First-principles data

| Compound | Symmetry | Case | Method | Result |
|---|---|---|---|---|
| Ba2SrAu6 | P6/mmm | (10-10) surface, 21.4 Å film | HSE06 | theoretical E_gap 0.00 eV |
| Ca4GeS5 | - | (100) film, about 9 Å thick (on the ordered crystal's own axes), with Cd for the outermost Ca | PBEsol | E_vac − E_CBM 3.88 eV |
| Hf₂MgLi₂N₄ | R3̄m, rhombohedral | - | r2SCAN | heat of formation -1.51 eV atom⁻¹ |
| OsCuLi₄O₆ | C2, monoclinic | - | r²SCAN+U | avg. Bader vol. (Li) 2.9 Å3; avg. Bader vol. (Cu) 8.8 Å3; avg. Bader vol. (Os) 9.8 Å3; avg. Bader vol. (O) 13.0 Å3 |